Calculated properties

Task: estimate the r²SCAN result for the (010) surface of Sr2MnMoO6 (P21/c) (remark: with the H2O split).
Answer: adsorption energy of H2O at a cation site -1.72 eV and ΔΔE_ads(H2O − NH3) at a metal/metalloid ion site -0.90 eV

Q: What does r²SCAN give for the (20-1) surface of Ga3O6Rh (C2/m) (on: cation)?
A: The adsorption energy of H2O at a cation site is -0.87 eV, the adsorption energy of NH3 at a cation site is -1.20 eV and the ΔΔE_ads(H2O − NH3) at a metal/metalloid ion site is 0.33 eV.

Q: What does r²SCAN give for the (10-14) surface of CeO6OsRa2 (R-3m) (remark: with the H2O split)?
A: The adsorption energy of H2O at a cation site is -1.17 eV.